Calculations on Ba2BiVO6 (space group Cmc21) with DFT-r2SCAN (remark: signs depend on the cell's orientation) yield a second-harmonic generation coefficient d33 of 2.09 pm/V, a second-harmonic generation coefficient d31 of -1.61 pm/V and a second-harmonic generation coefficient d32 of -0.81 pm/V.
Calculations on Ga5AsSb4 (space group Imm2) with DFT-r2SCAN yield a lowest zone-center optical phonon frequency (negative if imaginary) of 51.81 cm^-1, an isotropic average of the lattice thermal conductivity tensor at 300 K of 20.58 W/(m·K) and an orientation-averaged phonon thermal conductivity at 300 K for isotopically pure material of 20.92 W/(m·K).
Calculations on a missing Pt atom (v_Pt) in PtGeSe (space group Pca2_1) (defect formation energy minimized over growth conditions) with r2SCAN with HSE06 band edges (remark: further charges may be stable) yield a defect formation enthalpy with the Fermi energy at midgap of 2.54 eV.
Calculations on La6NiRhIr2 (space group R3) with DFT-r2SCAN yield a Vzz(Ni) of -3.22 ×10²¹ V/m², a ηQ(Ni) of 0.00, a magnitude of CQ(Ni) of 12.6 MHz, a highest nuclear quadrupole resonance frequency of nickel of 6.31 MHz, a Vzz(Rh) of -6.03 ×10²¹ V/m² and a ηQ(Rh) of 0.00.
With DFT-r2SCAN, we obtain for Al12Pd7La2 (space group P-6) an absorption cross section per unit volume of a small sphere in water from 400 to 700 nm of 15 μm²/μm³ and an absorption cross section per unit volume of a small sphere in water from 700 to 1350 nm of 5.3 μm²/μm³.
Calculations on WHfCaO6 (space group P-31c) with r2SCAN + SOC yield a valence-band spin-splitting energy of 0.00 meV, a spin-splitting parameter α of the valence band of 0.00 eV Å, a SOC-induced conduction-band spin splitting of 0.00 meV and a coefficient α of the linear-in-k spin splitting in the conduction band of 0.00 eV Å.
Calculations on molybdenum dioxide (space group I4/m) with r2SCAN+U yield a total magnetic moment per atom of 0.7 μ_B/atom.
Calculations on Zn3MgS2Se2 (space group R3m) with G0W0+BSE yield a BSE refractive index at 589 nm of 2.484.
With r2SCAN+U+rVV10, we obtain for CsAgFe2Br8 (space group P-3) an asymptotic Curie temperature of -66 K.
With DFT-r2SCAN, we obtain for BaIn3Sn (space group Imm2) a L* of 82, a color coordinate a* of 0.00, a CIELAB b* of -2 and a C* of 2.
With DFT-PBEsol, we obtain for the (10-10) surface of CrLiRb2I6 (space group P-3m1) (6.8 Å slab) a surface electron affinity (EA) of 4.0 eV.
With DFT-r2SCAN, we obtain for In3S4 (space group Fd-3m) an unscreened Drude ħω_p of 3.55 eV, a lowest bulk plasmon energy of 1.43 eV, a width of the transparent window on the high-energy side of the plasmon of 1.24 eV, a solar energy absorption of an opaque layer of 64 %, a visible light transmittance of a 10 nm film of 90 % and an avg. Im ε_inter for λ from 800 to 2500 nm of 1.9.
With r2SCAN+rVV10 with HSE06 band edges, we obtain for a N substitutional on Se (N_Se) in hexagonal cadmium selenide (remark: further charges may be stable) a number of unpaired electrons per defect of charge 0 of 1 and a number of unpaired electrons per defect of charge -1 of 0.00.
Calculations on MnBiSbO6 (space group P-31c) with r2SCAN+U yield a valence-band hole effective mass within the ab plane of 0.61 mₑ and a hole mass parallel to the c-axis of 0.52 mₑ.
Calculations on V3TiO8 (space group P1) (T/K = 600) with r2SCAN+U yield a κL of 4.2 W/(m·K), a lattice contribution to thermal conductivity in the isotopically pure limit of 4.2 W/(m·K), a lattice thermal conductivity including grain-boundary scattering (100 nm grains) of 3.5 W/(m·K), a lattice thermal diffusivity of 1.3 mm²/s, an isochoric heat capacity per unit volume of 3.26 MJ/(m³ K) and an anharmonic phonon linewidth as a percentage of phonon frequency (weighted by heat capacity) of 3.9.
Calculations on Cu4SrSb2 (space group R-3m) (same cell size and shape as SrCu4As2) with PET-OMat-S (machine-learned potential) yield a lowest zone-center optical phonon frequency (negative if imaginary) of 56.74 cm^-1.